Compound; Space group; Method; Energy above hull [meV/atom]; Cohesive energy [eV/atom]; States at Fermi level [per eV per atom]; Unenhanced Sommerfeld coefficient [mJ/(mol K²)]; Density [g/cm³]; Formation energy with spin-orbit coupling [eV/atom]
Ba4SrIr3O12; C2/m; DFT (r2SCAN); 5; 5.33; 0.34; 15.8; 7.61; -2.078
Ca3Pt4Ge4; Immm, no. 71; DFT (r2SCAN); 15; 4.95; 0.40; 10.4; 8.86; -0.882